Er2Ni12As7 (P-6) was studied in r²SCAN, where its volume of the unit cell (21 atoms) equals 282.0 Å³ and its volume per atom equals 13.43 Å³. Within GGA-PBEsol, NaCd2GaSe3S (Cm) is found to have a volume of the unit cell (Z = 2) of 421.8 Å³. Ti3Sn (Pm-3m) was studied in r2SCAN+rVV10, where its volume of the unit cell (Z = 1) equals 72.96 Å³ and its volume per atom equals 18.24 Å³. CaCd2ZnSe4 (R3m) was studied in r²SCAN, where its volume of the unit cell (hexagonal axes, Z = 3) equals 689.2 Å³ and its volume per atom equals 28.71 Å³. Within LDA, Mg3ZnSe4 (P3m1) is found to have a volume of the unit cell of 195.7 Å³ and a number of formula units Z of 1. TaMo4 (I4/m) was studied in SevenNet-0 (machine-learned potential), where its volume of the unit cell (10 atoms) equals 163.8 Å³ and its volume per atom equals 16.38 Å³. Within r2SCAN+U+rVV10, Tl2VBr4F2 (I4/mmm) is found to have a volume of the unit cell (Z = 2) of 468.4 Å³. LiCa2AgCl6 (R3) was studied in vdW-DF, where its volume of the unit cell (hexagonal axes) equals 795.6 Å³ and its number of formula units Z equals 3. Within N12, cadmium thioindate (CdIn2S4) (P-42m) is found to have a volume of the unit cell (7 atoms) of 179.0 Å³. Within GGA-PBE, Cs2AgScCl6 (Fm-3m) is found to have a volume of the unit cell (Z = 4) of 1188 Å³ and a volume per atom of 29.70 Å³. In2AlSb3 (I-4m2) was studied in r²SCAN, where its volume of the unit cell (Z = 2) equals 398.3 Å³ and its volume per atom equals 33.19 Å³. ordered ZrS1.25Se0.75 (Cm) was studied in r2SCAN+D3(BJ)-ATM, where its volume of the unit cell equals 576.3 Å³ and its number of atoms in the cell equals 24. Within SevenNet-l3i5 (machine-learned potential), HfZrTiN3 (P3m1) is found to have a volume of the unit cell (Z = 1) of 67.40 Å³. CaOCl (C2/m) was studied in MACE-MPA-0+D3(BJ) (machine-learned potential), where its volume of the unit cell equals 232.5 Å³ and its number of atoms in the cell equals 12. face-centered cubic strontium was studied in PET-OMAD-S (machine-learned potential), where its volume of the unit cell equals 207.9 Å³ and its number of atoms in the cell equals 4. SrPtZn (P4/nmm) was studied in r²SCAN, where its volume of the unit cell equals 137.0 Å³ and its number of formula units Z equals 2. NbAuZn2 (Cmmm) was studied in MACE-MPA-0 (machine-learned potential) (remark: doubtful: it relaxed to a cell whose proportions differ from the given one's by over 8%), where its volume of the unit cell equals 128.6 Å³ and its number of atoms in the cell equals 8. PtZrSe3Te (Pm) was studied in r2SCAN+rVV10, where its volume of the unit cell equals 146.6 Å³ and its number of formula units Z equals 1. Pa3Ge (Pm-3m) was studied in r²SCAN, where its volume of the unit cell equals 89.64 Å³ and its number of formula units Z equals 1. Zn2P2S6 (C2) was studied in r2SCAN+rVV10, where its volume of the unit cell (Z = 2) equals 431.8 Å³. Within SevenNet-0 (machine-learned potential), orthorhombic chromium(III) vanadate (Cmcm) is found to have a volume of the unit cell of 295.3 Å³ and a number of atoms in the cell of 24. Within r2SCAN+rVV10, Ba2SbCl (Fm-3m) is found to have a volume of the unit cell of 551.4 Å³ and a number of formula units Z of 4. Within r2SCAN+rVV10, Cs2PoBr6 (Fm-3m) is found to have a volume of the unit cell of 1314 Å³, a number of formula units Z of 4 and a volume per atom of 36.50 Å³. TaW3Ag (Cm) was studied in EAM (force field), where its volume of the unit cell (Z = 2) equals 169.5 Å³ and its volume per atom equals 16.95 Å³.